Calculated properties

- PrH2(110) contact on AlGaN2(100) [wurtzite (11-20)], lattice match 2: r2SCAN+rVV10 with HSE06 band edges (remark: this method failed a lab check: a barrier's change between two metals on one substrate; 4f levels left out) n-type Schottky barrier height 1.70 eV, p-type Schottky barrier height 2.69 eV
- ordered Mg0.75Hg0.25O (Pmmm): PET-OMAD-S (machine-learned potential) lowest q = 0 optical phonon frequency ν_opt (minus sign if imaginary) -105.6 1/cm
- Fr2RbAsI6 (Fm-3m): DFT-HSE06 calculated VBM–CBM gap 3.07 eV
- Zn2PN3 (Cmc21): DFT-HSE06 average electron effective mass 0.34 m0